Calculated properties

Q: What does r2SCAN+rVV10 with HSE06 band edges give for Fm-3m Li2Te(110) on Fm-3m Na2Se(110), fit 3?
A: The barrier height for holes going from Li₂Te to Na₂Se is 0.886 eV and the barrier height for electrons going from Na₂Se to Li₂Te is 0.858 eV.

Q: What does DFT-r2SCAN give for MgBe2S3 (Cc) (remark: signs depend on the cell's orientation)?
A: The linear EO (Pockels) coefficient r13 is 0.08 pm/V, the linear EO (Pockels) coefficient r23 is 0.06 pm/V, the linear EO (Pockels) coefficient r31 is -0.05 pm/V and the linear EO (Pockels) coefficient r53 is 0.01 pm/V.

Q: What does DFT-r2SCAN give for the (010) surface of InGaPAs (Pmm2) (10.2 Å film)?
A: The conduction band minimum below the vacuum level is 4.07 eV.

Task: estimate the DFT-r2SCAN result for a dilute Si solute in Mn2CoAl (F-43m) (remark: it replaces Al).
Answer: dissolution enthalpy under solute-saturated conditions 0.27 eV and volume difference relative to the pure host -5.0 Å³ per solute atom

Q: What does PET-OMat-S (machine-learned potential) give for CrPb₂ (P6₄22) (remark: without LO-TO splitting)?
A: The maximum zone-center phonon frequency (no LO-TO splitting) is 95 cm^-1.

Task: estimate the DFT-r2SCAN result for TlCu(SeO4)2 (R-3).
Answer: Cu-site μ_spin magnitude (incl. SOC) 1.05 μ_B and net spin magnetisation including spin-orbit coupling 2.00 μB per formula unit

Task: estimate the SevenNet-0 (machine-learned potential) result for ordered Mg₀.₇₅Hg₀.₂₅O (Cmmm).
Answer: lowest optical phonon frequency at Γ (imaginary shown as negative) 103.7 cm^-1

Q: What does r2SCAN+rVV10 with HSE06 band edges give for the ε-ZnO₂H₂(001)/trigonal SiO₂(011̄1) interface?
A: The barrier height for holes going from ZnO₂H₂ to SiO₂ is 1.15 eV and the barrier height for electrons going from SiO₂ to ZnO₂H₂ is -1.79 eV.

Q: What does DFT-r2SCAN give for Yb₂Pd₃AuSi₄ (P4̄m2)?
A: The density of states at the Fermi level is 0.64 per eV per atom.

Task: estimate the DD-RSH-CAM result for Si on Al's site in CuAlSnSe4 (I-4) (remark: further charges may be stable).
Answer: (-1/+1) CTL above the VBM 1.77 eV and (-1/+1) CTL below the CBM 0.21 eV

Q: What does DFT-HSE06 give for a random alloy of Cu2ZnSi0.75Sn0.25S4 (Pmn21)?
A: The energy of the lowest conduction band near the k-point (0, 0, 0.4) above the valence-band top is 2.41 eV.

Q: What does r2SCAN+rVV10 give for ordered Ba₀.₅Sr₀.₅As₂ (Pm)?
A: The formation energy from the elements is -0.94 eV/atom.

Q: What does r2SCAN+U give for BiFe(AsO₄)₂ (I4̄m2)?
A: The V/N is 12.7 A^3/atom.

Q: What does HSE06+SOC give for holes in PtSeO3 (P21/m)?
A: The thermoelectric power (TEP) at 300 K with doping of 1e+18 per cubic centimetre is 664 uV/K, the thermoelectric power (TEP) at 300 K with doping of 1e+19 per cubic centimetre is 466 uV/K, the thermoelectric power (TEP) at 300 K with doping of 1e+20 per cubic centimetre is 275 uV/K and the thermoelectric power (TEP) at 300 K with doping of 1e+21 per cubic centimetre is 122 uV/K.

Task: estimate the DFT-r2SCAN result for Ba2CuZnSb2F14 (C2/c).
Answer: D_calc 4.97 g/cm3

Q: What does DFT-r2SCAN give for Sr₂MnCu₃As₄ (P4̄m2)?
A: The density of states at the Fermi level is 0.14 per eV per atom.

Q: What does the Boltzmann equation for a metal (on r2SCAN's electron-phonon coupling, with PBEsol's spin-orbit correction) give for hP12-tungsten diboride?
A: The electron mean free path λ at 300 K (r2SCAN, with any SOC correction) is 10.1 nm, the intrinsic (phonon-limited) resistivity ρe-ph at T = 300 K (r²SCAN plus SOC correction, if any) is 12.56 micro-ohm cm, the r2SCAN resistivity of a square wire of width 8 nm at 300 K, including any spin-orbit correction is 16.5 micro-ohm cm, the Drude relaxation time at 300 K is 12.8 fs, the ratio of worst-direction to best-direction resistivity in r2SCAN, after any SOC correction is 1.86 and the ρph(300 K) along the best-conducting direction (r2SCAN, SOC-corrected where applicable) is 8.70 micro-ohm cm.

Q: What does DFT-r2SCAN give for Rb₂PaF₆ (P4₂/mnm)?
A: The calculated bandgap energy is 1.55 eV.

Q: What does DFT-r2SCAN give for Rh6Ga5Si (Immm)?
A: The formation energy from the elements is -0.71 eV/atom.

Task: estimate the DFT-r2SCAN result for BiRuO₄ (Pc) (at 600 K).
Answer: cubic anharmonicity of the forces at classical thermal amplitudes as a percentage of the harmonic term 21, percentage contribution of four-phonon processes to the scattering of heat-carrying phonons 14 and percent of lattice heat conduction due to interband phonon tunneling 40

Task: estimate the r2SCAN+U result for Ag₂MnF₈ (C2/m).
Answer: formation energy from the elements -1.84 eV/atom

Task: estimate the DFT-r2SCAN result for FePd2Cu2 (C2/m).
Answer: average volume of iron atoms by Bader partitioning 10.8 Å3, average volume of palladium atoms by Bader partitioning 15.9 Å3 and average volume of copper atoms by Bader partitioning 11.6 Å3

Q: What does DFT-r2SCAN give for La₂Ni₄InSi₃ (P4̄m2) (-3% uniaxial strain along [100])?
A: The V/N is 16.9 A^3/atom.

Task: estimate the DFT-r2SCAN result for a neutral B monovacancy in AlB₂ (aluminium diboride) (P6/mmm) (B-rich).
Answer: E_f 1.55 eV